* Li2YScPd2Sn2 [P-4m2, #115]: r²SCAN shifted to the HSE06 gap static refractive index n(0) 4.44, optical dielectric constant 19.7, refractive index at a wavelength of 589 nm 4.68, birefringence in the long-wavelength limit 0.014, 589 nm birefringence 0.017, direct absorption edge (α = 1 μm⁻¹) 1.01 eV